Simulation summary

Crystal  Symmetry  Case  Method  Remark  Result
rutile SnO2  P42/mnm  -2% biaxial strain in the (001) plane  DFT (PBEsol)  -  lowest Γ-point phonon frequency excluding acoustic modes (imaginary reported as negative) 79.00 cm-1
monoclinic InGa5Sb2As4  Pm  -  DFT-LDA  doubtful: it includes the strain energy of another functional's geometry  formation energy -0.20 eV atom⁻¹